| Crystal | Functional | Shortest interatomic distance across the interface [Å] | Interfacial dipole energy [eV] |
|---|---|---|---|
| pentatitanium trisilicide (10-10) (P6_3/mcm) on an aluminum antimonide (110) (F-43m) substrate | r²SCAN+rVV10 | 2.47 | -0.887 |